V₂Cu₂O₇ in C2/m, #12 | r2SCAN | average electron effective mass 2.90 m_e
SnMgBa in Pnma, #62 | r2SCAN | √⟨u_a²⟩ of Sn at 298 K 0.105 angstrom | square root of the b-axis mean-square displacement of Sn at 298 K 0.097 angstrom | rms displacement of Sn along c at 298 K 0.112 angstrom